DFT results

ordered In0.5Ga0.5Se, atomically thin sheet, two layers, parallel, Se over Ga
functional: MACE-MPA-0+D3(BJ) (machine-learned potential)
binding energy of the two layers: 0.283 J/m²

cubic Cu3VS4(110)/cubic Ca2Nb2O7(110) interface
functional: r2SCAN+rVV10
shortest distance across: 1.91 Å

intermetallic Au6Ag5In (Immm, No. 71), (001) facet, 6.1 Å film
functional: AM05
remark: doubtful: it includes the strain energy of another functional's geometry
surface energy: 1.3 J/m²

PdSe6Br2 (P-1, No. 2), electron carriers
functional: HSE06 with spin–orbit coupling
Seebeck coefficient at 600 K (doping 1e+18 per cm³): -715 μV/K
Seebeck coefficient at 600 K (doping 1e+19 per cm³): -517 μV/K
Seebeck coefficient at 600 K (doping 1e+20 per cm³): -319 μV/K
Seebeck coefficient at 600 K (doping 1e+21 per cm³): -128 μV/K

LaCrRuP2 (lanthanum chromium ruthenium phosphide) (I-4m2, No. 119)
functional: r²SCAN
states at the Fermi level: 0.35 per eV per atom

Cs3Na(CO3)2 (P-3m1)
functional: r²SCAN
energy above hull: 40 meV/atom
cohesive energy: 4.79 eV/atom
density: 4.05 g/cm³

Rb2UBr6 (Fm-3m)
functional: PBEsol+U
remark: doubtful
density of states within about 0.2 eV of the Fermi level: 0.916 states/eV per atom
spin polarisation near the Fermi level: 100 %

SrFeF5 (strontium iron fluoride) (Immm, No. 71)
functional: r2SCAN+U
hole mass (along c): 0.90 m_e
hole mass (along a): 15 m_e
hole mass (along b): 21 m_e

Ni3P2 (P-4m2)
functional: HSE06
computed band gap: 0.0 eV

RbLiNpS3 (rubidium lithium neptunium sulfide) (Cmcm, No. 63)
functional: r2SCAN+rVV10
sizes of spin moments (with spin-orbit coupling, Np): 2.77 μB

Sr2PtSb2 (strontium platinum antimonide) (C2/m, No. 12)
functional: r2SCAN+rVV10
mean Bader charge (Sr): 1.40 e
mean Bader charge (Pt): -1.24 e
mean Bader charge (Sb): -0.78 e

intermetallic Li2Pd3Zn (P4/mmm, No. 123)
functional: r2SCAN+SOC
density of states within about 0.2 eV of the Fermi level: 0.186 states/eV per atom

β′-MgAg
functional: r²SCAN
plasma frequency: 8.63 eV
rms Fermi velocity: 13.8 ×10⁵ m/s
resistivity times mean free path: 9.25 ×10⁻¹⁶ Ω m²

intermetallic YPtAu2 (I-4m2, No. 119)
functional: r²SCAN
interband ε2 (3 eV): 15
interband ε2 (5 eV): 7.7

PrTmS3 (praseodymium thulium sulfide) (P21/m, No. 11)
functional: HSE06
remark: 4f levels left out
computed band gap: 1.4 eV

ordered AgGa0.5Al0.5O2 (P-3m1, No. 164), Al 2p core-level photoemission, reference: aluminium, in space group 225
functional: r²SCAN
binding energy from the valence band top: 72.82 eV
binding energy shift: 0.12 eV
initial state part of the shift: -1.84 eV
screening part of the shift: 1.96 eV